1. rutile GeO2 [P42/mnm], Ga on Ge's site next to N on O's site: HSE (remark: Ga_Ge–N_O(+4) may not be converged; the host may rearrange around N_O(+4)) binding energy ((Ga<sub>Ge</sub>-N<sub>O</sub>)[4+] formed from Ga<sub>Ge</sub>[0] + N<sub>O</sub>[4+], positive means attraction) 3.39 eV